Task: estimate the r²SCAN result for Th(SO4)(OH)2 [Pnma, orthorhombic].
Answer: isochoric molar heat capacity at 50 K 32 J/(mol K), isochoric molar heat capacity at 100 K 71 J/(mol K), isochoric molar heat capacity at 200 K 123 J/(mol K), isochoric molar heat capacity at 298 K 157 J/(mol K), isochoric molar heat capacity at 600 K 204 J/(mol K) and isochoric molar heat capacity at 1000 K 223 J/(mol K)

Q: What does r²SCAN give for Au8Al3 with 1 of 12 Al atoms replaced by Ga?
A: The excess volume relative to the pure elements is -2.27 %, the heat of formation is -0.2591 eV/atom and the energy above the convex hull of competing phases is 0.0020 eV/atom.

Task: estimate the PBEsol+DMFT result for Ta2WVS8 [P3m1, trigonal].
Answer: linear specific heat coefficient γ 25.20 mJ/(mol K²)

Q: What does r²SCAN give for the AuGa intermetallic?
A: The excess volume relative to the pure elements is -3.50 %, the heat of formation is -42.14 kJ/mol and the energy above the convex hull of competing phases is -7.26 kJ/mol.

Task: estimate the r²SCAN result for Fe4Rh [C2/m, monoclinic].
Answer: energy above the convex hull 54 meV atom⁻¹, atomisation energy per atom 4.90 eV per atom, density of states at the Fermi energy 0.42 per eV per atom, bare electronic specific heat coefficient γ 4.95 mJ/(mol K²) and mass density 8.69 g/cm3

Task: estimate the r²SCAN+rVV10 result for amorphous Ge46Si17Te10Se27 (remark: a learned potential made the glass).
Answer: lattice vibrational entropy at 300 K 4.32 k_B per atom and zero point energy E_ZP 33.1 meV atom⁻¹

Task: estimate the r²SCAN result for Ni2Pd6Cu3 [P-1, triclinic].
Answer: energy above the convex hull 43 meV atom⁻¹, atomisation energy per atom 4.18 eV per atom, density of states at the Fermi energy 0.58 per eV per atom, bare electronic specific heat coefficient γ 15.2 mJ/(mol K²) and mass density 10.65 g/cm3

Task: estimate the r²SCAN result for MgNbB4 [P6/mmm, hexagonal].
Answer: energy above the convex hull 11 meV atom⁻¹, atomisation energy per atom 6.00 eV per atom, density of states at the Fermi energy 0.34 per eV per atom, bare electronic specific heat coefficient γ 4.74 mJ/(mol K²) and mass density 4.71 g/cm3